DFT results

Calculations on rhombohedral Bi2MgInO6 (R3, No. 146) with r2SCAN yield an EFG Vzz (Mg) of 0.67 ×10²¹ V/m², a quadrupole asymmetry parameter for magnesium of 0.00, an absolute value of eQV_zz/h at the magnesium nucleus of 3.23 MHz, a position of the highest-frequency peak in the magnesium NQR spectrum of 0.968 MHz, an EFG Vzz (In) of 3.32 ×10²¹ V/m² and a quadrupole asymmetry parameter for indium of 0.00.
Calculations on hexagonal UCuSn (P6_3/mmc, No. 194) with r2SCAN yield an EFG Vzz (Cu) of 3.04 ×10²¹ V/m², a quadrupole asymmetry parameter for copper of 0.04, an absolute value of eQV_zz/h at the copper nucleus of 16.2 MHz, a position of the highest-frequency peak in the copper NQR spectrum of 8.09 MHz, an EFG Vzz (Sn) of -1.50 ×10²¹ V/m² and a quadrupole asymmetry parameter for tin of 0.17.
With r2SCAN, we obtain for orthorhombic Ti4C2Se (Cmcm, No. 63) an EFG Vzz (C) of -0.51 ×10²¹ V/m², a quadrupole asymmetry parameter for carbon of 0.70, an EFG Vzz (Se) of -8.86 ×10²¹ V/m² and a quadrupole asymmetry parameter for selenium of 0.63.
Calculations on orthorhombic SrPdZn3 (Cmcm, No. 63) with r2SCAN yield an EFG Vzz (Sr) of 3.33 ×10²¹ V/m², a quadrupole asymmetry parameter for strontium of 0.12, an absolute value of eQV_zz/h at the strontium nucleus of 24.5 MHz, a position of the highest-frequency peak in the strontium NQR spectrum of 4.09 MHz, an EFG Vzz (Pd) of -4.87 ×10²¹ V/m² and a quadrupole asymmetry parameter for palladium of 0.35.
With r2SCAN, we obtain for tetragonal Hf4Fe5Al (P4/mmm, No. 123) an EFG Vzz (Al) of -0.28 ×10²¹ V/m², a quadrupole asymmetry parameter for aluminum of 0.00, an absolute value of eQV_zz/h at the aluminum nucleus of 0.977 MHz and a position of the highest-frequency peak in the aluminum NQR spectrum of 0.293 MHz.
Calculations on tetragonal CaCuZnGe2 (I-4m2, No. 119) with r2SCAN yield an EFG Vzz (Ge) of 5.06 ×10²¹ V/m², a quadrupole asymmetry parameter for germanium of 0.24, an absolute value of eQV_zz/h at the germanium nucleus of 24.0 MHz and a position of the highest-frequency peak in the germanium NQR spectrum of 3.98 MHz.
Calculations on tetragonal Y2ScSnC (P4/mmm, No. 123) with r2SCAN yield an EFG Vzz (Sn) of -6.22 ×10²¹ V/m², a quadrupole asymmetry parameter for tin of 0.00, an EFG Vzz (C) of -0.14 ×10²¹ V/m² and a quadrupole asymmetry parameter for carbon of 0.00.
With r²SCAN+rVV10, we obtain for trigonal Ba2Cd2O2SeS (P3m1, No. 156) an EFG Vzz (Se) of -8.17 ×10²¹ V/m², a quadrupole asymmetry parameter for selenium of 0.00, an EFG Vzz (S) of -6.35 ×10²¹ V/m², a quadrupole asymmetry parameter for sulfur of 0.00, an absolute value of eQV_zz/h at the sulfur nucleus of 10.6 MHz and a position of the highest-frequency peak in the sulfur NQR spectrum of 5.32 MHz.
With r2SCAN, we obtain for tetragonal YCu2AlSi (I4mm, No. 107) an EFG Vzz (Al) of 0.05 ×10²¹ V/m², a quadrupole asymmetry parameter for aluminum of 0.00, an absolute value of eQV_zz/h at the aluminum nucleus of 0.178 MHz, a position of the highest-frequency peak in the aluminum NQR spectrum of 0.053 MHz, an EFG Vzz (Si) of 1.50 ×10²¹ V/m² and a quadrupole asymmetry parameter for silicon of 0.00.
Calculations on orthorhombic TlSr2CoO5 (Cmc2_1, No. 36) with r²SCAN+U yield an EFG Vzz (Tl) of 11.3 ×10²¹ V/m², a quadrupole asymmetry parameter for thallium of 0.55, an EFG Vzz (Co) of 13.7 ×10²¹ V/m², a quadrupole asymmetry parameter for cobalt of 0.76, an absolute value of eQV_zz/h at the cobalt nucleus of 139 MHz and a position of the highest-frequency peak in the cobalt NQR spectrum of 28.0 MHz.
With r2SCAN, we obtain for monoclinic Mg2MnPd3 (C2/m, No. 12) an EFG Vzz (Mn) of -1.45 ×10²¹ V/m², a quadrupole asymmetry parameter for manganese of 0.17, an absolute value of eQV_zz/h at the manganese nucleus of 11.5 MHz and a position of the highest-frequency peak in the manganese NQR spectrum of 3.44 MHz.
Calculations on monoclinic Pd8Cu2Ge (C2/m, No. 12) with r2SCAN yield an EFG Vzz (Cu) of -0.91 ×10²¹ V/m², a quadrupole asymmetry parameter for copper of 0.42, an absolute value of eQV_zz/h at the copper nucleus of 4.84 MHz, a position of the highest-frequency peak in the copper NQR spectrum of 2.49 MHz, an EFG Vzz (Ge) of -4.51 ×10²¹ V/m² and a quadrupole asymmetry parameter for germanium of 0.52.
With r²SCAN+rVV10, we obtain for Y2Bi4S9 (P-3c1) an EFG Vzz (Y) of 1.02 ×10²¹ V/m² and a quadrupole asymmetry parameter for yttrium of 0.00.
With r²SCAN+rVV10, we obtain for triclinic C24H18CuN8O2 (P-1, No. 2) an EFG Vzz (Cu) of -7.02 ×10²¹ V/m², a quadrupole asymmetry parameter for copper of 0.22, an absolute value of eQV_zz/h at the copper nucleus of 37.3 MHz, a position of the highest-frequency peak in the copper NQR spectrum of 18.8 MHz, an EFG Vzz (O) of -18.0 ×10²¹ V/m² and a quadrupole asymmetry parameter for oxygen of 0.26.
Calculations on orthorhombic RbCu2H3 (Cmcm, No. 63) with r2SCAN yield an EFG Vzz (Rb) of 2.43 ×10²¹ V/m², a quadrupole asymmetry parameter for rubidium of 0.99, an absolute value of eQV_zz/h at the rubidium nucleus of 7.85 MHz, a position of the highest-frequency peak in the rubidium NQR spectrum of 4.52 MHz, an EFG Vzz (Cu) of 7.45 ×10²¹ V/m² and a quadrupole asymmetry parameter for copper of 0.98.
With r2SCAN, we obtain for orthorhombic Sr2TlSi2 (Cmmm, No. 65) an EFG Vzz (Sr) of -2.07 ×10²¹ V/m², a quadrupole asymmetry parameter for strontium of 0.64, an absolute value of eQV_zz/h at the strontium nucleus of 15.3 MHz, a position of the highest-frequency peak in the strontium NQR spectrum of 2.46 MHz, an EFG Vzz (Tl) of 20.1 ×10²¹ V/m² and a quadrupole asymmetry parameter for thallium of 0.63.